r2SCAN predicts that the B2Cr(10-13) surface (space group P6_3/mmc) has a work function of 4.9 eV. Experiment gives B2Cr (P6/mmm) a work function of 3.36 eV.
r2SCAN predicts that AgAlCa (space group Pnma) has a shear modulus of 26.4 GPa, a Young's modulus of 68.9 GPa, a Poisson ratio of 0.30, a density of 4.38 g/cm³, a hydrostatic bulk modulus of 58.0 GPa and a universal anisotropy index of 1.1.